With r²SCAN+U, we obtain for rhombohedral YNiO$_{3}$ (yttrium nickelate) in R-3c a states at the Fermi level of 0.11 per eV per atom.
Calculations on cubic magnesium ruthenium hydride Mg$_{2}$RuH$_{6}$ in Fm-3m (ε_[111] = -2%, uniaxial) with HSE06+BSE yield a refractive index at 589 nm with excitons of 2.412.
Calculations on hexagonal potassium silver telluride KAgTe in P-6m2 with LDA yield a formation energy of -0.59 eV/atom.
Calculations on monoclinic Sb$_{3}$AsO$_{6}$ in P2$_{1}$ with r²SCAN+rVV10 yield a density of 5.33 g/cm³, an energy above competing phases of 18 meV/atom and a cohesive energy of 4.26 eV/atom.